Calculated properties

PW91 predicts that wurtzite ZnTe has a unit-cell volume (4 atoms) of 117.0 Å³.
HISS predicts that Pb5C3Ge2 [I-4m2, #119] has a unit cell volume (20 atoms) of 450.8 Å³.
Stillinger-Weber (force field) predicts that HgCd2S2Te [P3m1, #156] has a unit cell volume (12 atoms) of 330.6 Å³.
r2SCAN+rVV10 predicts that Na4CaBi2 [R-3m] has a conventional cell volume (hexagonal axes) of 621.4 Å³ and a number of atoms in the cell of 21.
DFT (r2SCAN) predicts that BeAlF5 [I-4, #82] has a unit-cell volume of 136.6 Å³ and a number of atoms in the cell of 14.
SG4 gives MgBeSnPbP4 [Aem2, #39] a cell volume V of 715.7 Å³ and a number of formula units Z of 4.
DFT (LDA) gives SrCd2Sb2 [P-3m1, #164] a unit cell volume (Z = 1) of 142.4 Å³.
PET-OMAD-S (machine-learned potential) gives K2Te [Fm-3m] a cell volume of 530.0 Å³, a number of formula units Z of 4 and a volume per atom of 44.17 Å³.
RPBE gives α-Bi2O2(SeO3) (remark: it relaxed far from the starting structure) a unit cell volume of 1210 Å³, a number of atoms in the cell of 64 and a volume per atom of 18.91 Å³.
DFT (r2SCAN) gives Ba2CdNbO6 [Fm-3m] a unit-cell volume of 588.8 Å³ and a number of atoms in the cell of 40.
DFT (LDA) predicts that ZrSnTe [P4/nmm, #129] has a unit cell volume (6 atoms) of 139.2 Å³.
HISS gives Ra2ZnSO6 [Fm-3m, #225] a unit cell volume of 497.9 Å³, a number of atoms in the cell of 40 and a volume per atom of 12.45 Å³.
DFT (r2SCAN) predicts that Cs3ZnAsO [P6_3mc, #186] has a unit cell volume (12 atoms) of 507.2 Å³.
DFT-PBE predicts that Li2NbSbO6 [R3, #146] has a unit cell volume (hexagonal axes, Z = 3) of 357.8 Å³ and a volume per atom of 11.93 Å³.
HSE12s gives Sc5SiSe4 [I4/m, #87] a unit cell volume (Z = 2) of 405.2 Å³.
r2SCAN+rVV10 gives Mg14Sb9 [R-3m, #166] a unit cell volume (hexagonal axes) of 4278 Å³ and a number of formula units Z of 6.
rMS-RPBEl gives Sc3Ni2Zn [P4/mmm, #123] a volume of the conventional unit cell (6 atoms) of 101.5 Å³ and a volume per atom of 16.91 Å³.
DFT (r2SCAN) gives LaBiMgO3(TeO3) [R3, #146] a cell volume (hexagonal axes) of 466.5 Å³ and a number of atoms in the cell of 30.
rVV10 gives AmAs [Fm-3m, #225] a cell volume of 213.8 Å³ and a number of atoms in the cell of 8.
hybrid DFT (HSE06) gives Ba15PbHf4Ti12O48 [Cm, #8] a cell volume V of 2131 Å³, a number of atoms in the cell of 160 and a volume per atom of 13.32 Å³.
DFT-PBEsol predicts that In2Al2P3As [R3m, #160] has a conventional cell volume (hexagonal axes) of 562.3 Å³, a number of formula units Z of 3 and a volume per atom of 23.43 Å³.
r2SCAN+rVV10 predicts that ordered GeTe0.875Se0.125 [R3m, #160] has a cell volume (hexagonal axes, 48 atoms) of 1285 Å³.
PET-OMat-S+D3(BJ) (machine-learned potential) gives Te2As2S [C2/m] (remark: doubtful: it relaxed to a cell whose proportions differ from the given one's by over 8%) a conventional cell volume of 500.8 Å³, a number of atoms in the cell of 20 and a volume per atom of 25.04 Å³.
rev-vdW-DF2 predicts that beta-Hg [I4/mmm, #139] has a unit-cell volume (2 atoms) of 53.47 Å³ and a volume per atom of 26.74 Å³.
BEEF-vdW gives Pb2SSe [I4_1/amd, #141] a unit cell volume of 469.6 Å³, a number of formula units Z of 4 and a volume per atom of 29.35 Å³.
HSE06+D3 gives LiCuO2 [C2/m, #12] a unit-cell volume (Z = 2) of 70.32 Å³.
r2SCAN+U predicts that Ba3ZrMo2O9 [C2, #5] has a cell volume V of 420.6 Å³ and a number of formula units Z of 2.
DFT-PBEsol gives Ta2Nb2W4BC3 [Cm] a unit cell volume (24 atoms) of 313.8 Å³ and a volume per atom of 13.08 Å³.
DFT-PBE gives PbGe9 [R3m] a volume of the unit cell (hexagonal axes, 30 atoms) of 779.9 Å³ and a volume per atom of 26.00 Å³.
MS2 predicts that WOCl4 [I4] has a volume of the conventional unit cell (Z = 2) of 319.2 Å³ and a volume per atom of 26.60 Å³.
SevenNet-0 (machine-learned potential) predicts that FeCoPtNi [Pmmm, #47] has a cell volume of 49.55 Å³ and a number of formula units Z of 1.
MACE-MPA-0 (machine-learned potential) predicts that CsKH4SO5 [Cm, #8] has a conventional cell volume of 384.9 Å³ and a number of formula units Z of 2.